Calculated properties

Q: What does DFT-HSE06 give for SrAuScTe3 (space group P21/m, monoclinic)?
A: The calculated least direct gap is 0.85 eV, the calculated band gap with spin-orbit coupling is 0.55 eV and the calculated least direct gap with spin-orbit coupling is 0.74 eV.

Q: What does DFT-HSE06 give for Mo5O12F3 (space group P1)?
A: The calculated least direct gap is 0.29 eV.

Task: estimate the DFT-HSE06 result for Ag2HgSiSeS3 (space group Pmn21).
Answer: calculated least direct gap 1.37 eV and calculated band gap with spin-orbit coupling 1.37 eV

Q: What does DFT-HSE06 give for BaTiOF4 (space group Pbcn)?
A: The calculated least direct gap is 5.06 eV, the calculated band gap with spin-orbit coupling is 5.06 eV, the density is 4.18 g/cm³ and the energy above competing phases is 50 meV/atom.